Simulation summary

1. tetragonal ScMg2Rh (space group I4/mmm): DFT (r2SCAN) unscreened Drude plasma energy 4.42 eV, smallest principal value of unscreened ħω_p 4.34 eV, lowest plasmon excitation energy 11.82 eV, −ε′/ε″ (633 nm) 0.61, percentage of solar radiation absorbed by an opaque slab 35 %, daylight transmission at 10 nm thickness 35 %
2. Ca2ScPt7P3 (space group I-4m2): DFT (r2SCAN) shear modulus G 59.9 GPa, Young's modulus 160 GPa, ν 0.34, crystallographic density Dx 11.9 g/cm3, bulk modulus 162 GPa, universal elastic anisotropy index 0.03
3. tetragonal BST 50/50 (space group I4mm), point defect v_O, site 4b at 0 0.5 0.01: hybrid DFT (HSE06) (remark: further charges may be stable; By its imaginary polar vibration the perfect crystal would distort at 0 K, and these numbers are for the undistorted form) (2+/1+) defect level above the top of the valence band 3.39 eV, (2+/1+) defect level below the bottom of the conduction band 0.00 eV, (1+/0) defect level above the top of the valence band 3.39 eV, (1+/0) defect level below the bottom of the conduction band 0.00 eV
4. tetragonal Ni2ZnAl (space group P4/mmm): DFT (r2SCAN) (remark: metallic, and in good metals electrons carry most of the heat) carrier thermal conductivity at 300 K according to the Wiedemann–Franz law 93 W/m·K, bulk-to-shear modulus ratio 3.31, longitudinal wave velocity 5.70 km/s, transverse sound velocity 2.64 km/s, average elastic wave velocity vm 2.98 km/s, Debye temperature 391 K, amorphous limit of the lattice thermal conductivity 1.2 W/m·K
5. amorphous Te89Sb11: r2SCAN+rVV10 (remark: a learned potential made the glass) mass density ρm 5.87 g/cm3
6. film of trigonal IrGe4 (10-11) on cubic SrSe (100): r2SCAN+rVV10 (remark: this method failed a lab check: work of separation) ideal work of separation 0.780 J m-2
7. tetragonal Ce2PtIn8 (space group P4/mmm): DFT (r2SCAN) cell volume per atom 24.7 Å^3/atom
8. tetragonal MnCrTa2N2 (space group P4mm), double counting: following, bands: pbesol, kelvin: 600: PBEsol+DMFT at 600 K percentage of magnetic-ion-derived states at the poorer edge of the DMFT gap Eg, reported as 0 if Eg is zero or set by a wide band 0.00 %
9. ZrTi2V (space group P4/mmm): DFT (r2SCAN) intraband plasma frequency 3.78 eV, root-mean-square Fermi velocity 3.11 ×10⁵ m/s, ρ0λ product 11.4 ×10⁻¹⁶ Ω m², ωp,min 3.35 eV, maximum Drude plasma frequency 3.98 eV, resistivity scaling figure of merit ρλ for the best axis 10.1 ×10⁻¹⁶ Ω m²
10. cubic germanium diarsenide (space group Pa-3): vdW-DF-cx calculated band gap 0.00 eV; vs lab value: GeAs2 (orthorhombic GeAs2 type, Pbam): band gap = 1.06 eV
11. orthorhombic SrCaPdGa (space group Amm2): DFT (r2SCAN) average Sr Bader charge 1.29 e, average Ca Bader charge 1.32 e, average Pd Bader charge -1.59 e, average Ga Bader charge -1.02 e
12. tetragonal YScV2O8 (space group I-4m2): DFT (r2SCAN) electronic contribution to the dielectric constant 4.31, ionic dielectric constant 11.8, refractive index 2.08, n_max − n_min 0.202, sub-bandgap reflectance 0.122, electronic polarizability volume 18.8 Å³ per formula unit
13. triclinic Ni2SbO3 (space group P-1): r2SCAN+U me* (25° from [1−10]) 0.34 m0, me* (15° from [011]) 1.4 m0, me* (15° from [110]) 2.6 m0
14. orthorhombic CuInPoSe (space group I2_12_12_1): r2SCAN+rVV10 total DOS at the Fermi energy calculated with SOC 0.00 per eV per atom
15. 12R-plumbous iodide: r2SCAN shifted to the HSE06 gap + SOC calculated absorption onset energy minus bandgap 0.05 eV, direct absorption edge (α = 10 μm⁻¹) 2.69 eV, direct optical absorption coefficient α at λ = 589 nm 0.92 per μm, ideal solar cell efficiency η (thickness L = 0.5 μm, direct absorption) 19.6 %
16. Ta2MoPt (space group P4/mmm): DFT (r2SCAN) stiffness coefficient c11 354 GPa, stiffness coefficient c12 179 GPa, stiffness coefficient c13 220 GPa, stiffness coefficient c33 330 GPa, stiffness coefficient c44 97.6 GPa, stiffness coefficient c66 97.8 GPa
17. Be0.6Zr0.4O1.4 deposited on 4H-SiC: r2SCAN with hybrid band edges (remark: a learned potential made the glass; this method failed a lab check: barrier for electrons) conduction-edge offset (Be0.6Zr0.4O1.4 relative to 4H-SiC) 0.929 eV
18. BaSr2ZrAl2O9 (space group P-3m1), +1% biaxial strain in the (0001) plane: DFT (r2SCAN) (remark: without LO-TO splitting) highest Γ-point phonon frequency 760 cm-1
19. tetragonal BaBi2Sb (space group P4/mmm): r2SCAN+rVV10 ρλ along the worst axis 13.8 ×10⁻¹⁶ Ω m²
20. monoclinic BaPdAuBi2 (space group P2_1/m): r2SCAN+rVV10 color coordinate L* 74, CIELAB a* -1, CIELAB yellow-blue coordinate b* 0.00, chroma in the CIE L*a*b* colour space 1
21. tetragonal Cu2ZnGaS4 (space group I-42m): DFT (r2SCAN) electronic density of states at the Fermi level N(EF) 0.64 per eV per atom
22. Cmcm NiB(010) on I-42m Cu2CdGeTe4(001): r2SCAN+rVV10 (remark: this method failed a lab check: work of separation) ideal work of separation 0.995 J m-2
23. monoclinic C20H30Se (space group C2): r2SCAN+rVV10 electron effective mass along [100] 1.2 m0, me* along b 2.0 m0
24. monoclinic ScNiGa (space group C2/m): DFT (r2SCAN) interband contribution to ε2 at 0.5 eV 82, interband contribution to ε2 at 0.75 eV 45, interband contribution to ε2 at 1 eV 26, interband contribution to ε2 at 1.25 eV 21, interband contribution to ε2 at 1.5 eV 21, interband contribution to ε2 at 2 eV 19